Computed values

L10 iron palladium / r²SCAN / small-sphere absorption in water over the 400–700 nm range: 16 μm²/μm³ / small-sphere absorption in water over the 700–1350 nm range: 5.1 μm²/μm³
Rb3KZn2Ge2 (Pm), substitutional barium on the rubidium site (site 3 of 3), 1-in-12 replacement / AM05 (remark: doubtful) / total spin magnetic moment of the cell: 0.084 μ_B / maximum local spin moment: 0.003 μ_B
AlAsBa<sub>2</sub>O<sub>6</sub> (Fm-3m, no. 225) / r²SCAN (remark: doubtful) / directional harmonic mean hole mass ⟨1/m<sub>h</sub>*⟩⁻¹: 1.054 m₀
h-terbium indate, at 300 K / r²SCAN / third-order force as a percentage of the second-order force for classical thermal displacements: 17 / 4ph percentage of the scattering rate of heat-carrying modes: 3 / 100 × κ<sub>C</sub>/(κ<sub>P</sub> + κ<sub>C</sub>): 4